In1 Rh2 Sm1 (space group Fm-3m, cubic) was studied in DFT-PBE, where its unit-cell volume equals 304.2 Å³, its number of formula units Z equals 4 and its volume per atom equals 19.01 Å³. Ga1 In2 N3 (space group Cmcm, orthorhombic) was studied in GFN1-xTB (tight binding), where its unit-cell volume equals 363.8 Å³ and its number of formula units Z equals 4. Within r²SCAN+rVV10, ScIrHCl (space group Cmcm) is found to have a unit cell volume of 299.5 Å³ and a number of formula units Z of 4. As1 Ga1 N2 Sb2 (space group P3m1, trigonal) was studied in SCAN, where its volume of the unit cell equals 114.0 Å³, its number of atoms in the cell equals 6 and its volume per atom equals 19.00 Å³. Within DFT (r2SCAN), Mg1 O4 Sr1 Zn2 (space group Cm, monoclinic) is found to have a unit cell volume of 437.4 Å³, a number of atoms in the cell of 32 and a volume per atom of 13.67 Å³. Nb2CSe2 (space group C2/m) was studied in BEEF-vdW, where its unit cell volume equals 185.4 Å³ and its number of atoms in the cell equals 10. Within r²SCAN+rVV10, Ce1 Cl2 I4 K2 (space group C2/m, monoclinic) is found to have a conventional cell volume of 690.3 Å³, a number of atoms in the cell of 18 and a volume per atom of 38.35 Å³. Within PET-MAD-S 1.6 (machine-learned potential), SnGeSi8C10 (space group R3m) is found to have a unit-cell volume (hexagonal axes) of 664.6 Å³ and a number of atoms in the cell of 60. Within DFT (r2SCAN), A15 V3Pt (space group Pm-3n, cubic) is found to have a cell volume (Z = 2) of 109.5 Å³. Within PET-MAD-S 1.6 (machine-learned potential), Ge1 Hf3 Rh3 Si2 (space group P-6, hexagonal) is found to have a unit cell volume (9 atoms) of 141.7 Å³ and a volume per atom of 15.74 Å³. Within PET-OMat-S (machine-learned potential), Mn1 Nb1 (space group R-3m, rhombohedral) is found to have a volume of the conventional unit cell (hexagonal axes) of 89.76 Å³ and a number of formula units Z of 3. GaAlNAs (space group P3m1) was studied in DFT (r2SCAN), where its volume of the conventional unit cell equals 66.11 Å³ and its number of formula units Z equals 1.